First-principles data

trigonal YPtCrO6 in #163 / r2SCAN / magnetization 0.11 T / spin polarization P at the Fermi energy 100 %
sinoite (Si2ON2), P_Si center, growth conditions giving the lowest defect formation energy / r2SCAN with HSE06 band edges / defect formation energy ΔH_D,q (q = +1, E_F = E_V) -2.04 eV / defect formation energy ΔH_D,q (q = 0, E_F = E_V) 3.29 eV / defect formation energy ΔH_D,q (q = -1, E_F = E_V) 7.37 eV
beta-SbO2 in C2/c, S on O's site, site 8f at 0.19 0.45 0.68 / r2SCAN with HSE06 band edges / unpaired electron number in the q = +4 state 0.00 / unpaired electron number in the q = +3 state 1 / unpaired electron number in the q = +2 state 2 / unpaired electron number in the q = +1 state 1 / unpaired electron number in the q = 0 state 0.00 / unpaired electron number in the q = -2 state 0.00
orthorhombic PdPtSi2 in #31 / vdW-DF-cx (remark: doubtful: it includes the strain energy of another functional's geometry) / formation enthalpy -0.60 eV per atom
orthorhombic CaRhGe2 in #63 / r2SCAN / V_zz at the Ca nucleus 1.44 ×10²¹ V/m² / EFG asymmetry (Ca) 0.16 / absolute value of eQV_zz/h at the calcium nucleus 1.42 MHz / highest zero-field quadrupole resonance frequency of the Ca nuclei 0.304 MHz / V_zz at the Rh nucleus 3.66 ×10²¹ V/m² / EFG asymmetry (Rh) 0.68
orthorhombic BaGa4O7 in #31, N_O center, Wyckoff position 4b at (0.23, 0.85, 0.36), most favourable chemical potential limit for the defect / r2SCAN with HSE06 band edges / formation energy ΔE_f with the Fermi level at the center of the bandgap 2.09 eV
monoclinic C12H14N2O8S2 in #14 / r2SCAN+rVV10 shifted to the HSE06 gap / long-wavelength refractive index 1.69 / optical permittivity ε_opt 2.86 / n(589 nm) 1.72 / optical birefringence (λ → ∞) 0.199 / birefringence at a wavelength of 589 nm 0.218 / Abbe's number 36
tetragonal Mn2BiTe in #129 / r2SCAN / maximum atomic magnetic moment μ_max 4.09 μ_B / magnetization 0.00 T / magnitude of the spin polarisation of the Fermi-level density of states 0.00 % / energy by which FM order is favored over the best competing order -123 meV per magnetic atom
trigonal TiS2 in #164 / r2SCAN / crystallographic density D_x 3.07 g/cm³ / decomposition energy ΔE_d (compound minus competing phases) -33 meV/atom / E_coh 5.03 eV per atom; vs expt.: density 3.22 g/cm³ (293 K), cohesive energy 4.94 eV per atom (heats of formation)
orthorhombic AgZnCdTlS4 in #39 / PBEsol / relative energy vs. I-4 ordering 4.059 meV/atom
B4 MgSe, -2.25% strain along [1-100], no Poisson relaxation / PBEsol (remark: without LO-TO splitting) / maximum zone-center phonon frequency (no LO-TO splitting) 300 cm⁻¹
hexagonal Ca3PdIn3Ge2 in #189 / r2SCAN / lightness in the CIE L*a*b* color space 81 / a* coordinate in CIELAB color space -3 / CIELAB b* (+ yellow, − blue) 6 / C* (CIELAB color) 7
F-43m ZnS(110) on I-42d CuAlS2(110) / r2SCAN+rVV10 with HSE06 band edges (remark: this method missed its lab check) / conduction-band edge of the film above that of the substrate -0.38 eV
monoclinic C9H9Br2CuN2 in #12 / HSE06 + SOC (remark: The electrons are so heavy that they may hop rather than move in bands, which the calculation assumes) / electrical conductivity per relaxation time σ/τ of the undoped material in its most conductive direction at 600 K 0.00011 ×10¹⁸ per Ω m s / electrical conductivity per relaxation time σ/τ of the undoped material in its most conductive direction at 900 K 0.0079 ×10¹⁸ per Ω m s / undoped electrical conductivity normalised by relaxation time τ (second principal axis, 600 K) 3.5e-05 ×10¹⁸ per Ω m s / undoped electrical conductivity normalised by relaxation time τ (second principal axis, 900 K) 0.0016 ×10¹⁸ per Ω m s / σ/τ (no doping, third principal direction, T = 900 K) 0.00056 ×10¹⁸ per Ω m s
monoclinic Rb3FeS3 in #14, T = 300 K / r2SCAN+rVV10 / κ_lat (a axis) 0.41 W/(m·K) / lattice thermal conductivity along the b axis 0.37 W/(m·K) / lattice thermal conductivity along [001] 0.38 W/(m·K)
La2(SeO3)3 in Pnma / HSE06 / optical permittivity ε_opt 3.39 / RI 1.84 / double refraction 0.042 / electronic zero-frequency reflectivity R(0) 0.088 / electronic polarizability α_e 22.8 Å³ per formula unit